Compound, Symmetry, Theory, Result, experimental value
CsLiMgI4, I222, DFT-r2SCAN, volumetric mass density 3.49 g/cc; formation energy ΔE_cp relative to the most competing phases 8 meV/atom; cohesive energy per atom 2.73 eV per atom, -
UNpMoB6, Pbam, DFT-r2SCAN, volumetric mass density 10.78 g/cc; formation energy ΔE_cp relative to the most competing phases 3 meV/atom; cohesive energy per atom 6.43 eV per atom; density of states at the Fermi level 0.28 per eV per atom, -
Cu2MnF6, P21/c, r²SCAN+U, volumetric mass density 4.59 g/cc; formation energy ΔE_cp relative to the most competing phases 7 meV/atom, -
NbSeCl, C2/m, r²SCAN+D4, volumetric mass density 5.13 g/cc; formation energy ΔE_cp relative to the most competing phases 35 meV/atom, -
high-temperature cubic RbClO4, -, DFT-r2SCAN, volumetric mass density 2.78 g/cc; formation energy ΔE_cp relative to the most competing phases 53 meV/atom; cohesive energy per atom 2.94 eV per atom, RbClO4 (Pnma): density 3.04 g/cm³ (298 K)
ordered Ta0.5Nb0.5N, P-6m2, DFT-r2SCAN, volumetric mass density 11.58 g/cc; formation energy ΔE_cp relative to the most competing phases 11 meV/atom; cohesive energy per atom 7.33 eV per atom; density of states at the Fermi level 0.04 per eV per atom, -
ScBe2, P6/mmm, DFT-r2SCAN, volumetric mass density 2.53 g/cc; formation energy ΔE_cp relative to the most competing phases 113 meV/atom; cohesive energy per atom 3.93 eV per atom; density of states at the Fermi level 0.48 per eV per atom, -
LaAgCdP2, P3m1, DFT-r2SCAN, volumetric mass density 6.21 g/cc; formation energy ΔE_cp relative to the most competing phases -22 meV/atom; cohesive energy per atom 3.77 eV per atom, -
RbKPd2F6, Fm-3m, DFT-r2SCAN, volumetric mass density 4.77 g/cc; formation energy ΔE_cp relative to the most competing phases -1 meV/atom; cohesive energy per atom 3.64 eV per atom, -
TlFeS2, C2/m, r²SCAN+rVV10, volumetric mass density 5.75 g/cc; formation energy ΔE_cp relative to the most competing phases -31 meV/atom; cohesive energy per atom 3.92 eV per atom, TlFeS2 (raguinite): density 6.4 g/cm³ (measured specific gravity)
Li4Mg3GeAs2, P3m1, DFT-r2SCAN, volumetric mass density 2.94 g/cc; formation energy ΔE_cp relative to the most competing phases 23 meV/atom; cohesive energy per atom 2.79 eV per atom, -
CsPaSe3, Pm-3m, r²SCAN+rVV10, volumetric mass density 6.01 g/cc; formation energy ΔE_cp relative to the most competing phases -43 meV/atom; cohesive energy per atom 4.79 eV per atom, -
AgS2, Pnnm, DFT-r2SCAN, volumetric mass density 4.72 g/cc; formation energy ΔE_cp relative to the most competing phases -16 meV/atom; cohesive energy per atom 3.00 eV per atom; density of states at the Fermi level 0.42 per eV per atom, -
Lu2ZrSb2, P4/nmm, r²SCAN+rVV10, volumetric mass density 8.85 g/cc; formation energy ΔE_cp relative to the most competing phases 11 meV/atom; cohesive energy per atom 5.15 eV per atom; density of states at the Fermi level 0.40 per eV per atom, -
Sr2AlUO6, Fm-3m, r²SCAN+U, volumetric mass density 6.75 g/cc, -
PNF2, Cmc2_1, DFT-PBE, volumetric mass density 1.88 g/cc; formation energy ΔE_cp relative to the most competing phases -97 meV/atom; cohesive energy per atom 4.52 eV per atom, "PNF2 (monoclinic, high-temperature form, P21/c): density 2.22 g/cm³ (X-ray)"
LiCaBi, Pnma, r²SCAN+rVV10, volumetric mass density 5.53 g/cc; cohesive energy per atom 3.10 eV per atom, -
TlMnCrO4, P2_1/m, r²SCAN+rVV10, volumetric mass density 6.61 g/cc; formation energy ΔE_cp relative to the most competing phases -12 meV/atom; cohesive energy per atom 4.96 eV per atom, -
Na2Pb2Se3, C2/c, r²SCAN+rVV10, volumetric mass density 5.57 g/cc; cohesive energy per atom 3.23 eV per atom, -
cryolite-type Na3YCl6, -, r²SCAN+rVV10, volumetric mass density 2.53 g/cc; formation energy ΔE_cp relative to the most competing phases 5 meV/atom; cohesive energy per atom 3.93 eV per atom, -
Ba2SrIn2O6, I4/mmm, r²SCAN+rVV10, volumetric mass density 6.34 g/cc; formation energy ΔE_cp relative to the most competing phases 0 meV/atom; cohesive energy per atom 5.13 eV per atom, -
LaMg3NiIn, Cmcm, DFT-PBE, volumetric mass density 4.63 g/cc; formation energy ΔE_cp relative to the most competing phases 72 meV/atom; cohesive energy per atom 2.87 eV per atom; density of states at the Fermi level 0.80 per eV per atom, -
PbSc2Br8, P2, rev-vdW-DF2, volumetric mass density 4.42 g/cc, -
Mn2Co2C, P4/mmm, DFT-PBE, volumetric mass density 7.45 g/cc; formation energy ΔE_cp relative to the most competing phases 112 meV/atom; cohesive energy per atom 5.07 eV per atom; density of states at the Fermi level 1.03 per eV per atom, -